First-principles data

tetragonal Ga2AlCo2Ir (space group I4mm, tetragonal)
functional: PBEsol+DMFT
electronic heat capacity coefficient γ: 11.796 mJ/(mol K²)